Simulation summary

We ran r2SCAN+rVV10 shifted to the HSE06 gap on monoclinic lithium calcium actinium selenide LiCaAcSe3 in P21/m and found that its calculated onset above band gap is 0.77 eV, its onset of direct absorption at 10 per μm is 3.68 eV, its direct absorption at 589 nm is 0.00 per μm and its efficiency of an ideal solar cell 0.5 μm thick by direct absorption is 5.0 %.
We ran DFT (r2SCAN) on rhombohedral Ti-Al compound Ti3Al2 in R-3m and found that its unscreened plasma energy of free electrons is 3.02 eV, its least unscreened plasma energy over polarisations is 2.94 eV, its lowest plasmon is 16.38 eV, its sunlight absorbed by an opaque piece is 46 %, its daylight through a 10 nm film is 22 % and its width of hyperbolic range is 0.00 eV.
When Al vacancy in ZnAlAsSe in R3m is calculated with r2SCAN with HSE06 band edges, the emission width at 300 K (electron capture at charge 0) is 0.29 eV.
When KN3 in R-3m is calculated with HSE06+BSE, the binding energy of the lowest direct exciton is 4.085 eV and the energy of the lowest bright exciton is 4.506 eV.
We ran DFT (r2SCAN) on hexagonal tantalum vanadium germanide Ta2V3Ge in P63/mmc and found that its electrons per atom (filled shells, Ge 4p) is 3.1 and its band centre from the Fermi level (filled shells, Ge 4p) is -3.72 eV.
When Ba5Ag in P4/mmm is calculated with DFT (r2SCAN), the energy of formation is -0.06 eV/atom.
When AuZnGa in F-43m is calculated with DFT (r2SCAN), the bulk modulus is 98 GPa.
We ran r2SCAN+U on Na2Cu2Si4O11 in P-1 and found that its mean spins with what they induce (Cu) is 1 μB.
When monoclinic titanium aluminum nitride Ti3AlN in C2/m is calculated with DFT (r2SCAN), the field gradient Vzz (Al) is -1.87 ×10²¹ V/m², the field gradient's asymmetry (Al) is 0.68, the quadrupole coupling size (Al) is 6.64 MHz, the highest NQR line (Al) is 1.85 MHz, the field gradient Vzz (N) is 0.30 ×10²¹ V/m² and the field gradient's asymmetry (N) is 0.97.
When SrTiSn3 in P63/mmc is calculated with DFT (r2SCAN), the states at the Fermi level per eV per atom of its element (Sr 4d) is 0.14, the states at the Fermi level per eV per atom of its element (Ti 3d) is 1.25, the states at the Fermi level per eV per atom of its element (Sn 5s) is 0.013 and the states at the Fermi level per eV per atom of its element (Sn 5p) is 0.33.
We ran DFT (r2SCAN) on the orthorhombic La-Sn compound La2Sn5 (001) surface in Cmmm (La4Sn3 termination above 7 Sn) and found that its work function is 3.09 eV.
We ran r2SCAN with HSE06 band edges on Si_{Ge} in α-PbO2-type GeO2 in Pbcn and found that its transition level above valence band (+1/0) is 0.79 eV and its transition level below conduction band (+1/0) is 3.19 eV.
When Th2ScAl3 in P63/mmc is calculated with DFT (r2SCAN), the electrons per atom (filled shells, Al 3p) is 2.1 and the band centre from the Fermi level (filled shells, Al 3p) is -2.44 eV.
When tetragonal aluminum bismuth arsenide Al2BiAs in I-42d is calculated with DFT (r2SCAN) (remark: signs depend on the cell's orientation), the second-harmonic coefficient (d14) is -60.3 pm/V.
When As_{S} in monoclinic niobium sulfide NbS3 in P21/c (site 4e at 0.13 0.07 0.92, in the growth that favours it most) is calculated with r2SCAN+rVV10 with HSE06 band edges, the formation energy with Fermi level in mid gap is 0.81 eV.
We ran HSE06 with spin–orbit coupling on electrons in LiY(CN2)2 in Pbcn and found that its highest power factor over relaxation time (300 K) is 20 ×10¹⁰ W/(m K² s), its highest power factor over relaxation time (600 K) is 41 ×10¹⁰ W/(m K² s) and its highest power factor over relaxation time (900 K) is 50 ×10¹⁰ W/(m K² s).
We ran DFT (r2SCAN) on tetragonal Mn-Rh-Ga compound MnRh4Ga5 in P4/mmm and found that its log moment slope with log volume is 1.48 and its hydrostatic bulk modulus is 168 GPa.
We ran BEEF-vdW on trigonal cadmium mercury telluride CdHg5Te6 in P3m1 and found that its lowest optical phonon at the zone centre (negative if imaginary) is 13.29 cm⁻¹.
When tetragonal molybdenum antimonide MoSb in P4/nmm is calculated with r2SCAN+rVV10, the calculated band gap with spin-orbit coupling is 0.00 eV.
We ran r2SCAN with HSE06 band edges on Cu_{i} in tetragonal Li2CN2 in I4/mmm (in the growth that favours it most) and found that its formation energy with Fermi level at valence band top (charge 0) is 3.83 eV and its formation energy with Fermi level at valence band top (charge -1) is 7.30 eV.
We ran DFT (r2SCAN) on orthorhombic strontium aluminum germanide Sr2AlGe3 in Fmmm and found that its states at the Fermi level is 0.44 per eV per atom.
When orthorhombic molybdenum telluride MoTe in Cmcm is calculated with r2SCAN+rVV10, the density is 6.64 g/cm³, the energy above competing phases is 262 meV/atom, the cohesive energy is 4.25 eV/atom and the states at Fermi level is 0.51 per eV per atom.
When tetragonal MgCa2NAs in P4/mmm is calculated with vdW-DF, the calculated band gap is 0.00 eV.
We ran r2SCAN+rVV10 on HfWO5 in P-1 and found that its density is 8.76 g/cm³, its energy above competing phases is 29 meV/atom and its cohesive energy is 7.15 eV/atom.